{"compound": "1T-ZrS2", "space_group": "P-3m1", "system": "no spin", "method": "r2SCANh", "cell volume per atom [Å^3/atom]": 23.9}
{"compound": "BaCaAg2P2", "space_group": "P-3m1", "method": "PET-MAD-S 1.6 (machine-learned potential)", "cell volume per atom [Å^3/atom]": 23.4}